Simulation summary

[r²SCAN] tetragonal Mg-Sc-In compound MgSc2In (space group P4/mmm, no. 123): softest optical mode frequency at q = 0 (negative if unstable) = 136.6 cm^-1, phonon resistivity ρ_ph perpendicular to c at room temperature = 22.26 micro-ohm cm, ρ_c (phonon-limited, 300 K) = 29.28 micro-ohm cm, total EPC strength λ = 0.176, average distance an electron travels between collisions at room temperature = 8.588 nm
[HSE06] hexagonal palladium monotelluride, +2.4% uniaxial strain along [1-100], other dimensions held: softest optical mode frequency at q = 0 (negative if unstable) = 62.43 cm^-1